First-principles data

Compound; Symmetry; Theory; Total magnetic moment per atom [Bohr magnetons per atom]
Zr3Nb2Al3; P6_3/mcm; r2SCAN; 0.0
RbMnCl4; R-3; r2SCAN+U+rVV10; 0.7
triarsenic acid; P-1; HSE06+D3; 0.0
Y3MgN; Pm-3m; PBEsol; 0.0
NaPtIn2; Fm-3m; PBE; 0.0
KCuThSe3; Cmcm; PBE; 0.0
Na2TiBr6; P-31m; r2SCAN; 0.0
KRhSb; P4/nmm; r2SCAN; 0.1